Mg5CdS6 (C2/m), Mg on Cd's site, in the growth that favours it most | r²SCAN with HSE06 band edges (remark: Its formation energy is below zero at every Fermi level, so either the crystal takes up this defect in bulk, or a competing phase that would limit it isn't listed) | energy of defect formation with the Fermi level at the gap centre: -0.32 eV